DFT results

r2SCAN run on Co2CaP2 (I4/mmm) finished: worst-axis resistivity scaling figure of merit ρ0 × λ = 14.2 ×10⁻¹⁶ Ω m², current spin polarisation P = 28 %
r2SCAN run on V2W2Mo5 (P-1) finished: worst-axis resistivity scaling figure of merit ρ0 × λ = 9.69 ×10⁻¹⁶ Ω m²
r2SCAN run on LaPd3PtB (P6/mmm) finished: worst-axis resistivity scaling figure of merit ρ0 × λ = 48.7 ×10⁻¹⁶ Ω m²
r2SCAN run on Zr12Co5Bi (Immm) finished: worst-axis resistivity scaling figure of merit ρ0 × λ = 35.4 ×10⁻¹⁶ Ω m², current spin polarisation P = 56 %
r2SCAN run on Al4Pt3Rh (R3) finished: worst-axis resistivity scaling figure of merit ρ0 × λ = 14.0 ×10⁻¹⁶ Ω m²
r2SCAN run on Ru5NbSi4 (P4/mmm) finished: worst-axis resistivity scaling figure of merit ρ0 × λ = 27.1 ×10⁻¹⁶ Ω m²
r2SCAN run on Sc2MgSe3 (Immm) finished: worst-axis resistivity scaling figure of merit ρ0 × λ = 39.7 ×10⁻¹⁶ Ω m²
r2SCAN run on CdIrCa2N (P4/mmm) finished: worst-axis resistivity scaling figure of merit ρ0 × λ = 22.8 ×10⁻¹⁶ Ω m²
r2SCAN run on ZnW4Ta5 (P4/mmm) finished: worst-axis resistivity scaling figure of merit ρ0 × λ = 32.0 ×10⁻¹⁶ Ω m²